Q: What does r2SCAN+U shifted to the HSE06 gap give for LiCd2MoF8 in Cmmm?
A: The direct absorption onset at α = 1 μm⁻¹ is 5.78 eV, the calculated optical absorption onset relative to Eg is 2.78 eV, the direct absorption onset at α = 10 μm⁻¹ is 6.69 eV, the optical absorption coefficient for vertical transitions at a wavelength of 589 nm is 0.00 per μm and the ideal solar cell efficiency for a 0.5 μm thick absorber with direct absorption only is 0.1 %.

Q: What does DFT-HSE06 give for Pd4NiFe in C2/m?
A: The calculated energy gap is 0.0 eV.